Simulation summary

## Mg<sub>7</sub>(HPO<sub>4</sub>)<sub>4</sub>(PO<sub>4</sub>)<sub>2</sub> (space group P-1)
r2SCAN results
45 component of the elastic stiffness tensor in Voigt notation: -2.7 GPa
46 component of the elastic stiffness tensor in Voigt notation: -3.1 GPa
56 component of the elastic stiffness tensor in Voigt notation: -1.9 GPa